Calculated properties

r²SCAN gives Li4VN3 (Ibca) an energy separation ΔE to the next valence band of 0.02 eV.
r²SCAN gives IrPdF₆ (No. 148) an average Bader volume of Pd of 14.8 Å3, an average Bader volume of Ir of 12.0 Å3 and an average Bader volume of F of 13.1 Å3.
r²SCAN gives Zn₄Cu₄Pd (No. 139) a modulus of elasticity in shear of 41.4 GPa, an E-modulus of 113 GPa, a transverse contraction ratio of 0.37, a crystal density of 9.00 g/cc, a B of 141 GPa and a universal anisotropy index A^U of 3.3.
As measured, Na2SbF5 (P212121) has a density of 3.541 g/cm³ (orthorhombic, X-ray). r²SCAN predicts that Na2SbF5 (P212121) has a modulus of elasticity in shear of 12.6 GPa, an E-modulus of 31.6 GPa, a transverse contraction ratio of 0.25, a crystal density of 3.59 g/cc, a B of 20.9 GPa and a universal anisotropy index A^U of 0.21.
r²SCAN gives CuRh₅ (No. 123) (P = 16 GPa) a unit-cell parameter a of 2.645 Å, a unit-cell parameter c of 10.88 Å, a crystal density of 12.61 g/cc, a mean nearest-neighbour distance of 2.589 Å, a shortest Cu–neighbor distance in the first coordination shell of 2.551 Å and a longest center-to-vertex distance in the Cu coordination polyhedron of 2.645 Å.
rVV10 predicts that ordered Al₀.₂₅Ga₀.₇₅OF (No. 156) has a lowest optical-branch frequency at the BZ center (negative for an imaginary mode) of 30.70 1/cm.
r2SCAN+rVV10 with HSE06 band edges gives orthorhombic LaRhO₃ (100) deposited on orthorhombic Sb₂S₃ (100) a valence band step from Sb₂S₃ to LaRhO₃ of -0.60 eV and a conduction band step from Sb₂S₃ to LaRhO₃ of -0.24 eV.
r2SCAN+U gives BaCrF5 (C2/c) a Cr quadrupolar coupling magnitude of 25.8 MHz and a frequency of the uppermost Cr NQR line of 14.1 MHz.
PBEsol+D3 gives In₂CdGeAs₄(100) (No. 121) (9.0 Å thin film) a theoretical electronic band gap of 0.49 eV.
EAM (force field) predicts that AlNi₆Zr (No. 123) (+3% (110) biaxial strain) has a lowest optical-branch frequency at the BZ center (negative for an imaginary mode) of 96.33 1/cm.
r2SCAN+U+rVV10 shifted to the HSE06 gap predicts that FeAgTlCl₅ (No. 15) has a long-wavelength limit of the optical refractive index n∞ of 2.00, an optical dielectric constant of 3.99, an index of refraction at 589 nm of 2.16, a zero-frequency electronic birefringence Δn(0) of 0.064, a birefringence at a wavelength of 589 nm of 0.870 and a direct absorption edge (α = 1 μm⁻¹) of 1.94 eV.
HSE12s gives the (110) surface of BaSr2In3 (P4/mmm) (8.6 Å film) an E_vac − EF of 3.14 eV.
r²SCAN predicts that InCuAg₂F₆ (No. 14) has a maximum ρλ over the transport axes of 117 ×10⁻¹⁶ Ω m² and a current spin polarization of 70 %.
r2SCAN+rVV10, calibrated gives Sn₃RhF₃ (No. 167) an IS (119Sn) of 2.64 mm/s.
r2SCAN with spin–orbit coupling predicts that MnAg₂GeS₄ (No. 121) has a magnetic anisotropy constant K of 0.0016 MJ/m³ and a magnetic anisotropy ΔE of 0.0018 meV per magnetic atom.
r²SCAN predicts that Ga₈FeEr₂ (No. 123) has a Fermi-level density of states of 0.32 per eV per atom.